Calculations on Cu2MgSiSeS3 in Cm with r2SCAN yield an energy above hull (E_hull) of 15 meV atom⁻¹, a cohesive energy (E_coh) of 3.99 eV atom⁻¹ and a theoretical density of 3.80 g/cm3.
Calculations on hexagonal Nd3Ni13B2 in No. 191 with r2SCAN yield a formation energy per atom of -0.3 eV atom⁻¹.
With r2SCAN, we obtain for Ca5Ag2Sn5 in C2/m a D(E_F) of 0.40 per eV per atom.
With r2SCAN, we obtain for monoclinic CdMg3S2Te2 in No. 6 a unit-cell edge length a of 7.465 Å, a unit cell dimension b of 4.314 Å, a lattice constant c of 7.491 Å, a theoretical density of 3.682 g/cm3, a mean NN distance of 2.546 Å and a ∠(a, c) of the conventional cell of 109.4 °.